{"formula": "Ga4P2AsSb", "sg": "P222_1", "case": "Si dopant on an As site, 1/4 substitution", "xc": "MACE-MPA-0 (machine-learned potential)", "ΔE_sub [eV]": 0.93}
{"formula": "orthorhombic MnAl6", "case": "Ge dopant on a Mn site, 1/6 substitution", "xc": "HSE", "ΔE_sub [eV]": 1.37}
{"formula": "MgHgZn2Se4", "sg": "I-42m", "case": "Bi dopant on a Se site, 1/16 substitution", "xc": "GGA-PBEsol", "remark": "doubtful", "ΔE_sub [eV]": 2.46}
{"formula": "Sr2CdO3", "sg": "Imm2", "case": "Zn dopant on a Cd site, 1/5 substitution", "xc": "optB88-vdW", "remark": "doubtful: it includes the strain energy of another functional's geometry", "ΔE_sub [eV]": -0.03}